HfTaCN in P4/mmm, with the lattice vectors of TiTaCN | GGA-PBEsol | wavenumber of the lowest-lying optical phonon at the Brillouin zone centre (negative if imaginary) 171.1 cm-1
BN in F-43m, -4.5% biaxial strain in the (001) plane, other dimensions held | GGA-PBE | wavenumber of the lowest-lying optical phonon at the Brillouin zone centre (negative if imaginary) 1167 cm-1
WHfSi in I4mm | MACE-MPA-0 (machine-learned potential) | wavenumber of the lowest-lying optical phonon at the Brillouin zone centre (negative if imaginary) 81.74 cm-1
nickeline (nickel arsenide), 5 GPa | GGA-PBEsol | wavenumber of the lowest-lying optical phonon at the Brillouin zone centre (negative if imaginary) 125.5 cm-1
NiAs-type cobalt arsenide | GGA-PBEsol | wavenumber of the lowest-lying optical phonon at the Brillouin zone centre (negative if imaginary) 137.8 cm-1
dicalcium nitride in R-3m, +1.5% biaxial strain in (0001), no Poisson relaxation | revPBE | wavenumber of the lowest-lying optical phonon at the Brillouin zone centre (negative if imaginary) 160.4 cm-1
gallium(II) sulfide, 2D slab | PET-OMAD-S (machine-learned potential) | wavenumber of the lowest-lying optical phonon at the Brillouin zone centre (negative if imaginary) 66.64 cm-1
tin tetrachloride in P2/c | PBE+D3(BJ) | wavenumber of the lowest-lying optical phonon at the Brillouin zone centre (negative if imaginary) 42.40 cm-1
hafnium diphosphide in P6/mmm | GGA-PBEsol | wavenumber of the lowest-lying optical phonon at the Brillouin zone centre (negative if imaginary) 108.2 cm-1
AlB2-type niobium diboride in P6/mmm, uniaxial ε_[0001] = +1%, ε_⊥ = 0 | rev-vdW-DF2 | wavenumber of the lowest-lying optical phonon at the Brillouin zone centre (negative if imaginary) 409.0 cm-1
Pb₂SnTiO₆ in R3m | GGA-PBEsol | wavenumber of the lowest-lying optical phonon at the Brillouin zone centre (negative if imaginary) -97.82 cm-1
NaLi₂As in Fm-3m | LDA | wavenumber of the lowest-lying optical phonon at the Brillouin zone centre (negative if imaginary) 159.6 cm-1
zinc-blende CdTe in F-43m, +3% biaxial strain in the (001) plane | GGA-PBEsol | wavenumber of the lowest-lying optical phonon at the Brillouin zone centre (negative if imaginary) 134.2 cm-1 | mean κ_lat (T = 300 K) 6.243 W/m·K | κ_lat ⊥ c at 300 K 6.431 W/m·K | lattice contribution to the c-axis thermal conductivity at 300 K 5.866 W/m·K | average lattice thermal conductivity of the isotopically pure crystal at 300 K 6.371 W/m·K [measured: unstrained CdTe (F-43m): thermal conductivity = 6.2 W/(m K), thermal conductivity = 6.3 W/(m K)]
infinite-layer CaCuO₂, 5 GPa | GGA-PBEsol | wavenumber of the lowest-lying optical phonon at the Brillouin zone centre (negative if imaginary) 140.4 cm-1 | phonon-limited in-plane resistivity ρ_ab at 300 K 3.678 μΩ cm | c-axis electron-phonon resistivity at 300 K 180.7 μΩ cm | total EPC strength λ 0.103 | mean free path of electrons at 300 K 34.67 nm
MgInAlO₄ in R3m | GGA-PBEsol | wavenumber of the lowest-lying optical phonon at the Brillouin zone centre (negative if imaginary) 117.6 cm-1 | mean κ_lat (T = 300 K) 22.90 W/m·K | κ_lat ⊥ c at 300 K 26.09 W/m·K | lattice contribution to the c-axis thermal conductivity at 300 K 16.51 W/m·K | average lattice thermal conductivity of the isotopically pure crystal at 300 K 23.04 W/m·K | one-third of the trace of the high-frequency dielectric tensor 3.642
BaCuSeF in P4/nmm | GGA-PBEsol | wavenumber of the lowest-lying optical phonon at the Brillouin zone centre (negative if imaginary) 24.51 cm-1 | one-third of the trace of the high-frequency dielectric tensor 6.271 | orientationally averaged refractive index in the long-wavelength limit 2.504
β-tin | GGA-PBE | wavenumber of the lowest-lying optical phonon at the Brillouin zone centre (negative if imaginary) 47.32 cm-1
ordered Sn₀.₅Ge₀.₅O₂ in Cmmm, ε_biax = +2% in the (001) plane | GGA-PBE (remark: doubtful) | wavenumber of the lowest-lying optical phonon at the Brillouin zone centre (negative if imaginary) 128.3 cm-1
HfV₂TiO₈ in Cmm2 | PET-OMat-S (machine-learned potential) | wavenumber of the lowest-lying optical phonon at the Brillouin zone centre (negative if imaginary) -98.82 cm-1
InGaPAs in P3m1, +1% biaxial strain in the (11-20) plane, other dimensions held | PET-OMat-S+D3(BJ) (machine-learned potential) | wavenumber of the lowest-lying optical phonon at the Brillouin zone centre (negative if imaginary) 49.55 cm-1
MgZnO2 in P3m1, +4.5% uniaxial strain along [0001] | GGA-PBEsol | wavenumber of the lowest-lying optical phonon at the Brillouin zone centre (negative if imaginary) 124.6 cm-1 | mean κ_lat (T = 300 K) 41.07 W/m·K | κ_lat ⊥ c at 300 K 46.09 W/m·K | lattice contribution to the c-axis thermal conductivity at 300 K 31.02 W/m·K | average lattice thermal conductivity of the isotopically pure crystal at 300 K 44.39 W/m·K
hcp Ag in P63/mmc, +1% biaxial strain in the (0001) plane, other dimensions held | GFN1-xTB (tight binding) | wavenumber of the lowest-lying optical phonon at the Brillouin zone centre (negative if imaginary) 65.11 cm-1
rock-salt zirconium carbide in Fm-3m, ε_biax = -1.5% in the (001) plane | GGA-PBEsol | wavenumber of the lowest-lying optical phonon at the Brillouin zone centre (negative if imaginary) 414.1 cm-1 | phonon-limited in-plane resistivity ρ_ab at 300 K 13.48 μΩ cm | c-axis electron-phonon resistivity at 300 K 15.80 μΩ cm | total EPC strength λ 0.164 | mean free path of electrons at 300 K 24.69 nm [measured: unstrained ZrC (cubic, Fm-3m): resistivity = 70 μΩ cm; unstrained ZrC (fcc, Fm-3m): resistivity = 63.4 μΩ cm]
magnesium oxide in Fm-3m, [001] axis strained uniaxially by +0.8% | GGA-PBEsol | wavenumber of the lowest-lying optical phonon at the Brillouin zone centre (negative if imaginary) 366.7 cm-1
L12 PtCu₃, [001] axis strained uniaxially by -1.2% | r²SCAN | wavenumber of the lowest-lying optical phonon at the Brillouin zone centre (negative if imaginary) 137.5 cm-1
Li3Sb in Fm-3m | GGA-PBEsol | wavenumber of the lowest-lying optical phonon at the Brillouin zone centre (negative if imaginary) 179.6 cm-1 | one-third of the trace of the high-frequency dielectric tensor 10.04 | orientationally averaged refractive index in the long-wavelength limit 3.169 | birefringence (n_e − n_o) 0.000
TaWCo₆ in P-6m2 | r²SCAN | wavenumber of the lowest-lying optical phonon at the Brillouin zone centre (negative if imaginary) 107.4 cm-1
Al3NP2 in P3m1 | PET-OMat-S (machine-learned potential) | wavenumber of the lowest-lying optical phonon at the Brillouin zone centre (negative if imaginary) 90.13 cm-1
rock-salt titanium nitride, [110] axis strained uniaxially by -3.6% | r²SCAN | wavenumber of the lowest-lying optical phonon at the Brillouin zone centre (negative if imaginary) 505.4 cm-1
L12 Ni₃Ge, 4 GPa | SevenNet-0 (machine-learned potential) | wavenumber of the lowest-lying optical phonon at the Brillouin zone centre (negative if imaginary) 139.3 cm-1
PbZnSe₂ in P-4m2 | LDA | wavenumber of the lowest-lying optical phonon at the Brillouin zone centre (negative if imaginary) 30.60 cm-1
Ta2WRu in P4/mmm | GGA-PBEsol | wavenumber of the lowest-lying optical phonon at the Brillouin zone centre (negative if imaginary) 100.7 cm-1 | phonon-limited in-plane resistivity ρ_ab at 300 K 12.36 μΩ cm | c-axis electron-phonon resistivity at 300 K 13.72 μΩ cm | total EPC strength λ 0.220 | mean free path of electrons at 300 K 16.94 nm